{"compound": "BaAu2F8", "space_group": "P-1", "method": "r2SCAN", "unit-cell volume (Z = 1) [Å³]": 195.2}
{"compound": "Li2Cr3WO8", "space_group": "Cc", "method": "r2SCAN+U", "unit-cell volume (Z = 4) [Å³]": 562.2, "volume per atom [Å³]": 10.04}
{"compound": "La2InTe", "space_group": "P4/mmm", "method": "r2SCAN+rVV10", "unit-cell volume (4 atoms) [Å³]": 123.1, "volume per atom [Å³]": 30.77}
{"compound": "Sc6S5", "space_group": "C2/m", "method": "r2SCAN", "unit-cell volume [Å³]": 410.7, "number of atoms in the cell": 22}
{"compound": "anatase (TiO2)", "method": "LDA", "unit-cell volume [Å³]": 133.3, "number of formula units Z": 4}
{"compound": "CsCl-type TlCl", "method": "MS2", "unit-cell volume [Å³]": 55.38, "number of atoms in the cell": 2}
{"compound": "Zr3CN2", "space_group": "C2/m", "method": "r2SCAN", "unit-cell volume [Å³]": 297.4, "number of atoms in the cell": 24}
{"compound": "Ge3Sn3N8", "space_group": "C2", "method": "PBEsol", "unit-cell volume [Å³]": 361.2, "number of formula units Z": 2}